Computed values

Formula	Space group	Case	Method	Remark	Result	observed
Nb2Co4Zn3	C2/m	-	r²SCAN	-	net magnetization 0.00 μB per atom	-
Ru5Rh3	Im-3m	-	GGA-PBEsol	doubtful: the cell is unstable against strain in DFT	C11 46.03 GPa; C12 411.4 GPa; C44 181.7 GPa	-
C21H21NO	P1	-	r2SCAN+rVV10	-	C 2p PDOS per atom integrated over occupied states 2.9; C 2p-band center vs. VBM (occupied states) -5.09 eV; H 1s PDOS per atom integrated over occupied states 0.7; H 1s-band center vs. VBM (occupied states) -5.91 eV; O 2p PDOS per atom integrated over occupied states 4.7; O 2p-band center vs. VBM (occupied states) -2.85 eV	-
CaCuScSe3	P21/m	-	r2SCAN with spin–orbit coupling	The undoped crystal's own electrons and holes change the coefficient by 10 μV/K or more up to 10¹⁸ per cm³ at 600 K and up to 10¹⁹ at 900 K, and the second set's often at heavier doping and lower temperature too. Those values, of which some even have their sign reversed, hang on the gap, and on giving electrons and holes the same relaxation time. r2SCAN usually makes a gap too narrow. HSE06 gives these bands a gap of 1.21 eV	intrinsic electrical conductivity divided by the relaxation time at 300 K 5.3e-05 ×10¹⁸ per Ω m s; intrinsic electrical conductivity divided by the relaxation time at 600 K 0.034 ×10¹⁸ per Ω m s; intrinsic electrical conductivity divided by the relaxation time at 900 K 0.34 ×10¹⁸ per Ω m s	-
Sm2PbTe	I41/amd	-	r2SCAN+rVV10	-	bulk elastic modulus 60 GPa	-
NdSm2Tb5	Pbam	-	r²SCAN	-	plasma frequency 3.82 eV; RMS Fermi velocity 3.82 ×10⁵ m/s; interconnect figure of merit ρλ 13.5 ×10⁻¹⁶ Ω m²; lowest plasma frequency ω_p 3.55 eV; Drude plasma energy (maximum over directions) 4.27 eV; resistivity–mean free path product along the best axis 10.5 ×10⁻¹⁶ Ω m²	-
GdTbCu2O2Te2	P4mm	-	r²SCAN	-	CBM effective mass 2.40 m_e	-
YZnGe	P-6m2	-	r²SCAN	-	g(E_F) 0.38 per eV per atom	-
Ag3P11	Cm	S_{P} defect, site 2a at 0.81 0 0.04, in the growth that favours it most	r2SCAN with HSE06 band edges	-	formation energy E_f of the defect with charge +1 for a Fermi level at the top of the valence band 0.19 eV; formation energy E_f of the defect with charge 0 for a Fermi level at the top of the valence band 1.12 eV; formation energy E_f of the defect with charge -1 for a Fermi level at the top of the valence band 2.08 eV	-
CaZn3O4	Cm	Cl_{O} defect, site 2a at 0.31 0 0.29	r2SCAN with HSE06 band edges	further charges may be stable	transition level ε(+/0) measured from the VBM 2.98 eV; transition level ε(+/0) measured down from the CBM 0.04 eV	-
RbHoS2(11-20) [R-3m]/SrTiO3(100) [Pm-3m] heterojunction	-	-	r2SCAN+rVV10 with HSE06 band edges	4f levels left out	ΔE_v (RbHoS2 relative to SrTiO3) 1.56 eV; ΔE_c (RbHoS2 relative to SrTiO3) 1.38 eV	-
CsCl-type caesium bromide	-	-	r2SCAN+rVV10	-	bulk/shear modulus ratio 1.62; longitudinal sound velocity 2.69 km s⁻¹; shear wave velocity 1.56 km s⁻¹; mean sound speed 1.73 km s⁻¹; Debye temp. 153 K; theoretical minimum κ_L 0.28 W m-1 K-1	longitudinal speed of sound 2.478 km/s (CsCl type, single crystal, 298 K, Hill average of single-crystal constants, ultrasonic pulse), transverse speed of sound 1.408 km/s (CsCl type, single crystal, 298 K, Hill average of single-crystal constants, ultrasonic pulse), Debye temperature 136 K (from elastic constants)
ZnGe(As1−xPx)2 (x = 0.75)	I-42d	random alloy	r²SCAN	-	enthalpy of mixing 4.5 meV per atom; mixing enthalpy interaction parameter 0.048 eV per shared site; D_calc 4.49 g/cc; relative excess volume V^E/V_Vegard -0.1 %	-
Pd2PtIn3	P-3m1	-	r²SCAN	-	electronic density of states near the Fermi level (within about 0.2 eV) 0.310 states/eV per atom	-
Sr2CuAgN	P4/mmm	-	r²SCAN	-	ε″ (interband, 3 eV) 10; ε″ (interband, 5 eV) 2.2	-
epsilon-indium sulphide	-	-	r2SCAN with spin–orbit coupling	The undoped crystal's own electrons and holes change the coefficient by 10 μV/K or more up to 10¹⁸ per cm³ at 900 K, and the second set's often at heavier doping and lower temperature too. Those values hang on the gap, and on giving electrons and holes the same relaxation time. r2SCAN usually makes a gap too narrow. HSE06 gives these bands a gap of 1.40 eV	σ_aa/τ at zero doping and T = 600 K 0.00053 ×10¹⁸ per Ω m s; σ_aa/τ at zero doping and T = 900 K 0.026 ×10¹⁸ per Ω m s; undoped conductivity σ along lattice vector c divided by scattering time τ at 600 K 0.00054 ×10¹⁸ per Ω m s; undoped conductivity σ along lattice vector c divided by scattering time τ at 900 K 0.027 ×10¹⁸ per Ω m s	-
Cu3N (cuprous nitride)	Pm-3m	+0.75% biaxial strain in the (001) plane	PBEsol+D3(BJ)	-	strain energy E_s 1.611 meV per atom; mean in-plane stress σ_∥ (positive = tensile) 2.499 GPa	-
YCo2Si2	I4/mmm	-	r²SCAN	-	Y 4d partial density of states at the Fermi level per eV per Y atom 0.44; Co 3d partial density of states at the Fermi level per eV per Co atom 0.57; Si 3p partial density of states at the Fermi level per eV per Si atom 0.17	-
thoreaulite (SnTa2O6)	-	Ta_{i} defect, in the growth that favours it most	r2SCAN with HSE06 band edges	-	formation energy E_f of the defect with charge +5 for a Fermi level at the top of the valence band -3.99 eV; formation energy E_f of the defect with charge +4 for a Fermi level at the top of the valence band -2.20 eV; formation energy E_f of the defect with charge +2 for a Fermi level at the top of the valence band 2.34 eV; formation energy E_f of the defect with charge +1 for a Fermi level at the top of the valence band 4.57 eV; formation energy E_f of the defect with charge 0 for a Fermi level at the top of the valence band 6.95 eV	-
MgAu2F8	P21/c	(011) slab, terminated by F over F, Au, F and F	r²SCAN	-	surface formation energy 0.30 J/m^2	-
Ca2Mg2Al15	R-3m	-	r²SCAN	-	bare Drude plasma energy 5.47 eV; lowest unscreened intraband plasma energy over electric-field directions 5.17 eV; energy of the lowest-lying plasmon 14.09 eV; plasmonic FOM (−Re ε/Im ε) at 633 nm 0.93; solar-weighted absorptance of an optically thick sample 19 %; visible light transmittance of a 10 nm film 11 %	-
La6Al2SiS14	P3	electrons	HSE06 with spin–orbit coupling	-	thermopower at 600 K for a doping level of 1e+18 cm⁻³ -602 uV/K; thermopower at 600 K for a doping level of 1e+19 cm⁻³ -404 uV/K; thermopower at 600 K for a doping level of 1e+20 cm⁻³ -210 uV/K; thermopower at 600 K for a doping level of 1e+21 cm⁻³ -42 uV/K	-
Au3Ni4In2	C2/m	-	r2SCAN+SOC	-	electronic density of states near the Fermi level (within about 0.2 eV) 0.497 states/eV per atom	-
PrLuO3	Pnma	-	the Bethe-Salpeter equation (on r2SCAN's bands)	-	BSE-calculated electron–hole binding energy of the lowest-lying spin-singlet exciton 0.904 eV; lowest bright exciton oscillator strength for optimally polarised light 0.4 per nm³; first bright exciton's total oscillator strength 0.146 per nm³; energy of the first non-dark singlet exciton relative to the lowest singlet 0.000 meV; energy offset ΔE of the lowest optically bright exciton from the lowest singlet state 1 meV	-